Calculated properties

According to DFT (r2SCAN), rhombohedral Hf3PdS6 (space group R-3, no. 148) has an elastic stiffness constant C11 of 145 GPa, an elastic stiffness constant C12 of 32.3 GPa, an elastic stiffness constant C13 of 32.0 GPa, an elastic stiffness constant C33 of 85.4 GPa, an elastic stiffness constant C44 of 8.8 GPa and an elastic stiffness constant C14 of 0.2 GPa.

At the r2SCAN+rVV10 level, B2 europium selenide shows an elastic stiffness constant C11 of 140 GPa, an elastic stiffness constant C12 of 10.8 GPa and an elastic stiffness constant C44 of 7.9 GPa.